crystal, symmetry, functional, result
monoclinic AlLi2NiO4, "C2/m, no. 12", PET-OMat-S (machine-learned potential), conventional cell volume (Z = 2) 135.3 Å³
Ta2WMo, P4/mmm, LAK, unit-cell volume 69.78 Å³; number of formula units Z 1
Sc3Te2S2, C2/m, DFT-PBEsol, volume of the conventional unit cell 334.3 Å³; number of formula units Z 2; volume per atom 23.88 Å³
tetragonal Ca4MgSr15, "P4/mmm, no. 123", DFT-r2SCAN, unit-cell volume (Z = 1) 1034 Å³; volume per atom 51.69 Å³
AlTi2N3, P3m1, DFT-r2SCAN, conventional cell volume 763.6 Å³; number of atoms in the cell 78
hexagonal AlAs3GaIn, "P6_3mc, no. 186", MACE-MPA-0 (machine-learned potential), unit cell volume (Z = 2) 306.6 Å³
hexagonal CdRb2Sb2Zn, "P-6m2, no. 187", PET-MAD-S 1.6+D3(BJ) (machine-learned potential), cell volume V (6 atoms) 205.9 Å³; volume per atom 34.32 Å³
Rb3FeS3, Cmce, DFT-r2SCAN, unit-cell volume (56 atoms) 1725 Å³
hexagonal C8Y, "P6/mmm, no. 191", optB86b-vdW, unit cell volume (9 atoms) 93.41 Å³
Rb2BaCr2O8, R-3m, DFT-r2SCAN, "conventional cell volume (hexagonal axes, Z = 3) 647.4 Å³"
rhombohedral Hf3Mo2N6W, "R32, no. 155", BEEF-vdW, "cell volume (hexagonal axes, 36 atoms) 461.0 Å³; volume per atom 12.81 Å³"
monoclinic CeKLiSe3, "P2_1/m, no. 11", r²SCAN+rVV10, unit-cell volume (Z = 2) 341.4 Å³